{"formula": "C4H12BN", "sg": "P-1, triclinic", "xc": "r2SCAN+rVV10", "bulk modulus [GPa]": 12}